First-principles data

InFe$_{5}$O$_{9}$ [P321]; r²SCAN; magnetic moment per formula unit: 0.00 μB
RhGa$_{2}$CuS$_{5}$ [R3m]; r2SCAN+rVV10; net magnetisation: 0.00 μB per formula unit
GaZr$_{2}$ [I4/mcm]; r²SCAN; total spin moment: 0.00 μB/formula unit
WC-type ZrSe [P$\bar{6}$m2]; r²SCAN; net magnetic moment: 0.00 μB per formula unit